compound; space group; theory; result
MgLi2SiSTe3; Cm; DFT-LDA; "volume of the unit cell 415.3 Å³; number of atoms in the cell 16; volume per atom 25.96 Å³"
scheelite-type calcium molybdenum oxide; I4_1/a; DFT (PBEsol); "volume of the unit cell (24 atoms) 306.3 Å³; volume per atom 12.76 Å³"
ZrRuFeSn; F-43m; SevenNet-0 (machine-learned potential); "volume of the unit cell 261.0 Å³; number of atoms in the cell 16"
Ca2MgTe3; P-3m1; DFT (r2SCAN); "volume of the unit cell 182.5 Å³; number of formula units Z 1"
ZrV3C2N2; P-6m2; DFT (PBEsol); volume of the unit cell (8 atoms) 77.92 Å³
HfSH2; R-3m; rVV10; "volume of the unit cell (hexagonal axes, Z = 6) 291.8 Å³; volume per atom 12.16 Å³"
Au2AgCu; Cmmm; DFT-LDA; "volume of the unit cell 121.5 Å³; number of atoms in the cell 8"
dicobalt phosphide; Fm-3m; DFT (r2SCAN); "volume of the unit cell 134.6 Å³; number of formula units Z 4; volume per atom 11.21 Å³"